r2SCAN+rVV10 predicts that Ca₃YTi₄O₁₂ (Pm) has a signed spin polarisation of the current (majority +, minority −) of 87 %, an RMS Fermi velocity v_F,rms of 2.91 10⁵ m/s, a min. plasma freq. over all directions of 1.93 eV, a ρλ figure of merit of 36.1 10⁻¹⁶ Ω m², a best-axis resistivity scaling figure of merit ρ_0 × λ of 34.5 10⁻¹⁶ Ω m² and a product of bulk resistivity and mean free path along the least favourable axis of 39.6 10⁻¹⁶ Ω m².
r²SCAN predicts that Cu₆Zn₃Sn₃Se₄S₈ (Cm) has a conduction-band effective mass of 0.10 m_e.
r2SCAN+rVV10 predicts that CdPb₂O₂At₂ (C2/m) has a monolayer electron affinity χ of 2.96 eV, a layer thickness d (between outermost atomic centres) of 4.69 Å, a single-layer strain on separation from the parent crystal of -0.3 %, a repeat distance per layer in the bulk of 7.23 Å and a closest atomic contact between neighboring layers of 4.01 Å.
r2SCAN+U gives V₄Mo₂O₁₃ (P1) a mean-field ordering temperature of 206 K and a T_CW of 166 K.